Simulation summary

With r²SCAN, from the optical spectrum, we obtain for AgLi₄H₃ (R3̄m) a plasma frequency of the Drude term of 4.40 eV. With r²SCAN, from the optical spectrum, we obtain for TiPd7 (Fm-3m) a plasma frequency of the Drude term of 4.37 eV. With PBEsol, from the optical spectrum, we obtain for PtLi₂Sb (F4̄3m) (wavelength: 633, thickness: 10) a plasma frequency of the Drude term of 6.11 eV. With r²SCAN, from the optical spectrum, we obtain for perovskite OsSrO₃ (Pnma) a plasma frequency of the Drude term of 3.16 eV. With r²SCAN, from the optical spectrum, we obtain for Al₂Li (I4₁/amd) a plasma frequency of the Drude term of 6.43 eV. Calculations on Pt₂SrSi₂ (I4/mmm) (wavelength: 800, thickness: 10) with PBE, from the optical spectrum yield a plasma frequency of the Drude term of 5.43 eV. With PBEsol, from the optical spectrum, we obtain for MgHf2N3 (R3m) (wavelength: 633, thickness: 10) a plasma frequency of the Drude term of 4.11 eV. Calculations on GaSi₂N₂ (P3̄m1) with r²SCAN+rVV10, from the optical spectrum yield a plasma frequency of the Drude term of 5.68 eV.